Formula, Symmetry, System, Theory, Remark, Formation energy ΔEf with the Fermi level at the center of the bandgap [eV]
cubic Cd₃BeTe₄ (cadmium beryllium telluride), "P4̄3m, no. 215", "point defect Cd_Te, defect formation energy minimized over growth conditions", r2SCAN+rVV10 with HSE06 band edges, -, 2.19
trigonal SnB₂O₃F₂, "P31m, no. 157", "point defect V_O, defect formation energy minimized over growth conditions", r2SCAN+rVV10 with HSE06 band edges, further charges may be stable, 3.04
orthorhombic Sr₂Bi₂O₇ (strontium bismuth oxide), "Imma, no. 74", "point defect N_O, Wyckoff 4e, x = 0, y = 0.25, z = 0.85, equilibrated with the competing phases the compound would decompose into", r2SCAN with HSE06 band edges, further charges may be stable, 2.91
alpha-B, -, "point defect C_B, 18h site at (0.12, 0.88, 0.39), under the most favorable growth conditions for the defect", r2SCAN with HSE06 band edges, further charges may be stable, 2.23
monoclinic SrSeO₃, "P2₁/m, no. 11", "point defect Y_Sr, defect formation energy minimized over growth conditions", r2SCAN with HSE06 band edges, -, 0.84
α-AgSbS₂, "C2/c, no. 15", "point defect S_Sb, defect formation energy minimized over growth conditions", r2SCAN with HSE06 band edges, -, 0.87
hexagonal W₇MoSe₁₆ (tungsten molybdenum selenide), "P6̄m2, no. 187", "point defect Nb_Mo, defect formation energy minimized over growth conditions", r2SCAN+rVV10 with HSE06 band edges, -, -0.29
Mg3As2, Ia-3, "interstitial H, in the growth that favours it most", r2SCAN with HSE06 band edges, -, 1.50
MgZn2Se3, Cc, "Mg on Zn's site, site 4a at 0.0 0.25 0.5, in the growth that favours it most", r2SCAN with HSE06 band edges, -, 0.03
cubic Y2O3, Ia-3, "Ca on Y's site, site 8a at 0 0 0, in the growth that favours it most", r2SCAN with HSE06 band edges, further charges may be stable, -0.16
orthorhombic Na₄AgF₅ (sodium silver fluoride), "Immm, no. 71", "point defect V_Na, 4i site, fractional coordinates 0, 0, 0.4, growth regime where this defect forms most readily", r2SCAN with HSE06 band edges, "further charges may be stable; Its formation energy is below zero at every Fermi level, so either the crystal takes up this defect in bulk, or a competing phase that would limit it isn't listed", -0.74
rhombohedral YBiO₃ (yttrium bismuth oxide), "R3c, no. 161", "point defect Yᵢ, defect formation energy minimized over growth conditions", r2SCAN with HSE06 band edges, -, 4.17